At the r2SCAN meta-GGA level, Sc$_4$PTeSe$_2$ in #10 shows an average interband ε₂ between 800 and 2500 nm of 11.
At the mBJ level, BeMgO$_2$ in #122 shows a calculated electronic band gap of 7.05 eV.
At the r2SCAN with the gap of HSE06, with independent particles level, Cu$_2$GaAlS$_4$ in #82 shows an extinction coefficient κ of the film at a wavelength of 193 nm of 1.02 and an optical constant n of the film at a wavelength of 193 nm of 2.60.
At the DFT (PBEsol) level, a (001)-oriented surface of FePt$_3$Ga in #15 (8.7 Å film) shows a surface energy per unit area of 1.70 J m-2.
At the r2SCAN meta-GGA level, Ba$_2$AgGe$_3$ in #70 shows a plasma energy ħω_p of 0.20 eV, a v$_F$,rms of 1.27 ×10⁵ m/s, an ω$_p$,min of 0.15 eV and an ω$_p$,max of 0.23 eV.
According to HSE06 hybrid DFT, PaHCl$_2$ in #160 has a calculated electronic band gap of 0.18 eV.
At the r2SCAN meta-GGA level, the (111) surface of Sr8Cr7TeO32 in P1 (no spin) shows a surface energy per unit area of 0.36 J m-2.
At the r2SCAN meta-GGA level, a neutral interstitial fluorine atom (F$_{\mathrm{i}}$) in Ca$_6$FeN$_5$ in #193 (24-atom cell) shows a total spin moment per cell of 5 Bohr magnetons and a maximum local spin moment of 2.228 Bohr magnetons.
At the HSE06 + spin-orbit coupling level, n-type carriers in sapphire (Al$_2$O$_3$) shows a highest power factor normalised by the relaxation time at room temperature of 2.6 ×10¹⁰ W/(m K² s), a highest power factor normalised by the relaxation time at 600 K of 7.2 ×10¹⁰ W/(m K² s) and a highest power factor normalised by the relaxation time at 900 K of 13 ×10¹⁰ W/(m K² s).
At the r2SCAN+rVV10 level, CaSn$_2$As$_2$ in #166 shows a lightness (L*) of 74, a CIELAB a* (+ red, − green) of 1, a CIELAB b* of -7 and a chroma (C*$_{ab}$) of 7.
According to r2SCAN shifted to the HSE06 gap + spin-orbit coupling, AgGaSnTe$_4$ in #82 has a calculated absorption onset energy minus bandgap of 0.35 eV, a direct absorption edge (α = 10 μm⁻¹) of 1.81 eV, an absorption coefficient at 589 nm from direct transitions of 26 per μm and an ideal PCE at 0.5 μm absorber thickness (direct transitions only) of 22.0 %.
At the r2SCAN meta-GGA level, HfZr$_2$Ru$_3$ in #123 shows a reflectivity at 450 nm of 48 %, a reflectivity at 550 nm of 49 %, a reflectivity at 633 nm of 53 % and a reflectivity at 650 nm of 54 %.
According to HSE06 hybrid DFT, Pd$_3$AgCu$_2$ in #164 has a softest optical mode frequency at q = 0 (negative if unstable) of 49.04 cm-1.
According to PET-OMat-S (machine-learned potential), Nb3W2Mo2 in R-3m has a bulk modulus of 229 GPa.
According to r2SCAN meta-GGA, CaIn$_6$ in #125 has a real part ε$_1$ of the complex permittivity for 633 nm light of -11 and an imaginary part of the dielectric constant at a wavelength of 633 nm of 35.
At the r2SCAN meta-GGA level, BaBiMgF7 in P21/c (at 300 K) shows an intragranular κ$_{lat}$ along the a axis (grain size 100 nm) of 0.81 W/(m·K), a grain-interior phonon thermal conductivity parallel to b at 100 nm grain size of 0.93 W/(m·K) and a lattice thermal conductivity κ$_L$ of an individual 100 nm crystallite along the c axis of 0.83 W/(m·K).
At the r2SCAN+rVV10 level, La$_2$InSe in #63 shows a density of electronic states at ε$_F$ of 0.61 per eV per atom.
According to r2SCAN+U+rVV10, CoAl$_2$Cl$_8$ in #15 has a one-dimensional rms displacement of Co atoms at 298 K of 0.147 Å, a one-dimensional rms displacement of Al atoms at 298 K of 0.145 Å and a one-dimensional rms displacement of Cl atoms at 298 K of 0.164 Å.
According to the study of doping limits (r2SCAN, against HSE06's band edges), Zn3TeS2 in Cc has an n-type pinning energy below the CBM of 0.18 eV and a p-type pinning energy relative to the VBM of -0.32 eV.
At the r2SCAN meta-GGA level, NiIr$_3$Si$_2$ in #26 shows a magnitude of m$_s$(Ni) with SOC of 0.16 Bohr magnetons.
At the DFT (PBEsol) level, Ba$_2$Zn$_2$Se$_3$S in #6 shows a bulk modulus of 27 GPa.
According to r2SCAN meta-GGA, V$_8$N in #136 has a real part ε$_1$ of the complex permittivity for 633 nm light of 0.62 and an imaginary part of the dielectric constant at a wavelength of 633 nm of 26.
At the r2SCAN meta-GGA level, Li$_2$SrPbO$_4$ in #121 shows a ΔE(VB1–VB2) of 0.00 eV.
At the r2SCAN+D3(BJ) level, AgSi in #11 (on the lattice of MgSi) shows a calculated electronic band gap of 0.00 eV.